Crystal & Space group & System & Functional & Result & lab value \\
\hline
CaCo5 & P6/mmm & - & r²SCAN & calculated density 6.62 g/cc; cohesive energy of the solid 4.19 eV atom⁻¹; electronic density of states at the Fermi level N(EF) 0.88 per eV per atom & - \\
LaAuSn & F-43m & - & r²SCAN & calculated density 8.93 g/cc; cohesive energy of the solid 4.49 eV atom⁻¹ & - \\
Nd4N2S3 & Pnnm & - & PBE & calculated density 5.70 g/cc; ΔE vs. competing phases 13 meV per atom & - \\
Bi2ThO4F2 & I4_1/amd & - & r²SCAN+rVV10 & calculated density 9.61 g/cc; ΔE vs. competing phases 124 meV per atom; cohesive energy of the solid 5.37 eV atom⁻¹ & - \\
Al2PSb & R3m & - & PBEsol & calculated density 3.484 g/cc; average distance from each atom to its closest neighbor 2.450 Å; lattice parameter a 4.106 Å; c 20.25 Å; mean Sb-site bond distance (CN = 4) 2.608 Å & - \\
TlCrCl3 & C2/c & - & r²SCAN & calculated density 4.63 g/cc; cohesive energy of the solid 3.23 eV atom⁻¹ & - \\
Cd5In2Te8 & I-4m2 & - & r²SCAN+rVV10 & calculated density 5.76 g/cc; ΔE vs. competing phases 7 meV per atom; cohesive energy of the solid 2.62 eV atom⁻¹ & - \\
Cs2RbCrO4 & P2_1 & - & r²SCAN & calculated density 4.43 g/cc; ΔE vs. competing phases 3 meV per atom; cohesive energy of the solid 4.13 eV atom⁻¹ & - \\
wurtzite GaN & P6_3mc & - & r²SCAN & calculated density 6.11 g/cc; ΔE vs. competing phases -645 meV per atom; cohesive energy of the solid 4.47 eV atom⁻¹ & density 6.15 g/cm³ (wurtzite), cohesive energy 206 kcal/mol (four-coordinate structure) \\
Rb2CuTaSe4 & Fddd & - & PBE & calculated density 4.64 g/cc; ΔE vs. competing phases 8 meV per atom; cohesive energy of the solid 3.93 eV atom⁻¹ & - \\
Cr2Ir2C & R-3m & - & r²SCAN & calculated density 14.58 g/cc; ΔE vs. competing phases 123 meV per atom; cohesive energy of the solid 5.84 eV atom⁻¹; electronic density of states at the Fermi level N(EF) 0.58 per eV per atom & - \\
BaSr3Co4O12 & P-1 & - & r²SCAN+U & calculated density 5.87 g/cc; ΔE vs. competing phases 77 meV per atom; electronic density of states at the Fermi level N(EF) 0.29 per eV per atom & - \\
Y2Fe2ZnSi3 & Amm2 & - & r²SCAN & calculated density 5.37 g/cc; cohesive energy of the solid 4.74 eV atom⁻¹; electronic density of states at the Fermi level N(EF) 0.33 per eV per atom & - \\
Si4BiAs5 & P-3m1 & - & r²SCAN+rVV10 & calculated density 4.68 g/cc; cohesive energy of the solid 3.75 eV atom⁻¹ & - \\
ZrBeB & P-6m2 & - & PBEsol & calculated density 5.35 g/cc; electronic density of states at the Fermi level N(EF) 0.37 per eV per atom & - \\
CoThF6 & R-3 & - & r²SCAN+U & calculated density 5.25 g/cc; ΔE vs. competing phases 97 meV per atom & - \\
LaIr2B2 & Fddd & - & r²SCAN & calculated density 11.80 g/cc; ΔE vs. competing phases -67 meV per atom; cohesive energy of the solid 6.96 eV atom⁻¹; electronic density of states at the Fermi level N(EF) 0.41 per eV per atom & - \\
TlBa2PbO6 & R-3 & - & r²SCAN & calculated density 8.20 g/cc; cohesive energy of the solid 4.29 eV atom⁻¹; electronic density of states at the Fermi level N(EF) 0.315 per eV per atom & - \\
CsPb2InO6 & C2/m & - & r²SCAN & calculated density 6.06 g/cc; ΔE vs. competing phases 7 meV per atom; cohesive energy of the solid 3.90 eV atom⁻¹ & - \\
P2ICl7 & Cm & - & r²SCAN+D4 & calculated density 2.22 g/cc; ΔE vs. competing phases 86 meV per atom & - \\
Hg2PdPtTe4 & P-3m1 & - & r²SCAN & calculated density 8.68 g/cc; cohesive energy of the solid 2.71 eV atom⁻¹; electronic density of states at the Fermi level N(EF) 0.25 per eV per atom & - \\
Co4Fe5Ge3O16 & Pm & - & r²SCAN+U & calculated density 5.56 g/cc; ΔE vs. competing phases 8 meV per atom & - \\
InGa3 & Cm & - & r²SCAN & calculated density 6.24 g/cc; cohesive energy of the solid 2.70 eV atom⁻¹; electronic density of states at the Fermi level N(EF) 0.18 per eV per atom & - \\
Na3VO2(HIO6)·5H2O & P-1 & - & r²SCAN+rVV10 & calculated density 2.79 g/cc; ΔE vs. competing phases -7 meV per atom; cohesive energy of the solid 3.84 eV atom⁻¹ & - \\
FeAl3O6 & Pc & - & r²SCAN+U & calculated density 4.34 g/cc; ΔE vs. competing phases 26 meV per atom & - \\
OsO(PO4) & C2/c & - & r²SCAN & calculated density 5.80 g/cc; ΔE vs. competing phases -37 meV per atom; cohesive energy of the solid 5.37 eV atom⁻¹ & - \\
BaYO(BO3) & P-6m2 & - & r²SCAN & calculated density 4.98 g/cc; ΔE vs. competing phases 53 meV per atom; cohesive energy of the solid 6.67 eV atom⁻¹ & - \\
KAg2VS4 & I-42m & - & PBE & calculated density 3.69 g/cc; ΔE vs. competing phases 36 meV per atom; cohesive energy of the solid 3.60 eV atom⁻¹ & - \\
HfZr2I2Br4 & Cm & - & rev-vdW-DF2 & calculated density 6.44 g/cc; ΔE vs. competing phases 32 meV per atom & - \\
ScNbSe2 & P63/mmc & no spin & r²SCAN & calculated density 6.55 g/cc; cohesive energy of the solid 5.07 eV atom⁻¹; electronic density of states at the Fermi level N(EF) 0.47 per eV per atom & - \\
CuInSe2 & Pna2_1 & - & r²SCAN & calculated density 5.68 g/cc; ΔE vs. competing phases 7 meV per atom; cohesive energy of the solid 3.39 eV atom⁻¹ & CuInSe2 (I-42d): cohesive energy 3.239 eV per atom (mass spectrometry); CuInSe2 (chalcopyrite, I-42d): density 5.77 g/cm³ \\
LaCoN & P4_2/mmc & - & r²SCAN & calculated density 7.05 g/cc; cohesive energy of the solid 5.33 eV atom⁻¹; electronic density of states at the Fermi level N(EF) 0.259 per eV per atom & - \\